- Rb2Zn3BeF12 [R-3m]: HSE06 hybrid DFT sizes of the largest moments within atomic spheres (Zn) 0.20 μB, sizes of the largest moments within atomic spheres (F) 0.15 μB